Calculated properties

Crystal & Space group & Case & Functional & Remark & Result \\
\hline
TaRuNi4 & F-43m & - & DFT-HSE06 & - & density of states within about 0.2 eV of the Fermi energy 0.686 states/eV per atom; spin polarisation of the electronic states near the Fermi level -42.15 %; maximum site-projected spin moment 1.063 μ_B \\
La$_4$CO$_3$ & No. 65 & - & DFT-r2SCAN & - & average interband ε₂ between 800 and 2500 nm 2.9 \\
ScMnFeSi2 & I-4m2 & - & DFT-r2SCAN & - & DOS(E$_F$) 0.41 per eV per atom \\
P63/mmc Re(10-11) on C2/c Lu2SiO5(20-1) & - & - & r2SCAN+rVV10 with HSE06 band edges & this method failed a lab check: a barrier's change between two metals on one substrate & n-type SBH 2.48 eV; p-type SBH 4.04 eV \\
K$_2$PaS$_3$ & No. 12 & - & DFT-HSE06 & - & calculated minimum direct energy gap 2.38 eV \\
NpFe$_2$Si$_2$ & No. 139 & - & DFT-r2SCAN & - & DOS(E$_F$) 0.44 per eV per atom \\
Na2Sc2USe6 (sodium scandium uranium selenide) & C2/m & - & r2SCAN+rVV10 & - & Sc–Se nearest-neighbor distance 2.72 Å; U–Se nearest-neighbor distance 2.82 Å; Na–Se nearest-neighbor distance 2.94 Å \\
Ti(0001)/1L arsenene & - & - & r2SCAN+rVV10 & the sheet didn't stay whole & energy per unit area to separate the interface into unrelaxed slabs 4.39 J m⁻²; interlayer distance 1.92 Å; contact work function 4.57 eV; vacuum level (VL) shift due to the added sheet -0.119 eV \\
HgGe$_2$S$_2$(11$\bar{2}$0) surface & No. 166 & 7.1 Å film & DFT-r2SCAN & - & surface energy γ 0.26 J m⁻² \\
WAlO$_4$ & No. 65 & - & DFT-HSE06 & doubtful: it includes the strain energy of another functional's geometry & energy per atom referenced to the C2/m structure 57.79 meV/atom \\
InGa$_2$P$_3$ & No. 119 & - & PET-OMat-S (machine-learned potential) & - & volume per atom 22.6 Å^3/atom \\
TaRu$_2$In & No. 123 & - & DFT-PBEsol & - & G$_H$ 93.37 GPa; aggregate Young's modulus Y (VRH) 245.8 GPa; elastic tensor component C$_{11}$ 332.0 GPa; elastic tensor component C$_{12}$ 213.8 GPa; elastic tensor component C$_{13}$ 153.1 GPa; elastic tensor component C$_{33}$ 315.7 GPa \\
chalcopyrite InAlAs$_2$ & No. 122 & - & r2SCAN+rVV10 & - & square root of the c-axis mean-square displacement (MSD) of In at 298 K 0.104 Å; rms displacement of In perpendicular to c at 298 K 0.103 Å; square root of the c-axis mean-square displacement (MSD) of Al at 298 K 0.095 Å; rms displacement of Al perpendicular to c at 298 K 0.096 Å; square root of the c-axis mean-square displacement (MSD) of As at 298 K 0.092 Å; rms displacement of As perpendicular to c at 298 K 0.093 Å \\
CaRhPd & No. 74 & - & DFT-r2SCAN & - & average Bader volume of Ca 13.1 Å^3; average Bader volume of Rh 20.9 Å^3; average Bader volume of Pd 20.4 Å^3 \\
SrCo$_2$F$_6$ & No. 162 & - & r2SCAN+U & - & Θ$_{CW}$ 18 K \\
Ge$_6$Si$_6$AsS$_{26}$ & No. 1 & - & r2SCANh & - & formation energy -0.52 eV per atom \\
SnIrS3 & P21/m & - & r2SCAN+rVV10 & - & volume-normalised absorption cross-section of a small spherical particle in water over 400–700 nm 12 μm²/μm³; volume-normalised absorption cross-section of a small spherical particle in water over 700–1350 nm 3.0 μm²/μm³ \\
Pn-3m Cu2O(111) on R3m Sb2TeSe2(0001) & - & - & r2SCAN+rVV10 with HSE06 band edges & - & E$_c$(Cu$_2$O) - E$_c$(Sb$_2$TeSe$_2$) 1.52 eV \\
Sr$_2$Ir$_2$InSn$_3$ & No. 8 & - & DFT-r2SCAN & metallic, and in good metals electrons carry most of the heat & ratio of bulk modulus to shear modulus 1.83; longitudinal wave speed c$_L$ 3.65 km/s; speed of sound (transverse waves) 2.05 km/s; Debye sound velocity v$_D$ 2.28 km/s; Debye temp. 235 K; glass limit of κ$_{lat}$ 0.51 W/(m·K) \\
Ba$_3$Au & No. 166 & - & DFT (LDA) & - & volume per atom 43.9 Å^3/atom \\
CrVO4-type titanium(III) orthophosphate(010) surface & - & top layer P, then 2 O and 2 O & r2SCAN+U & - & empty surface state depth below E$_C$ 1.15 eV; mean in-plane tensile surface stress 1.5 N/m \\
Ce7CoBr12 & P1 & - & r2SCAN+rVV10 & - & volume per atom 33.4 Å^3/atom \\
Mg$_3$CdTe$_4$ & No. 215 & - & DFT-r2SCAN & - & Frohlich parameter (hole) 1.2; Fröhlich coupling constant α$_e$ 0.53 \\
HgCd$_3$S$_4$ & No. 31 & - & r2SCAN+rVV10 & - & distance to the convex hull 13 meV/atom; E$_{coh}$ per atom 2.77 eV per atom; calculated density 5.49 g/cm3; formation enthalpy with spin-orbit coupling -0.638 eV per atom \\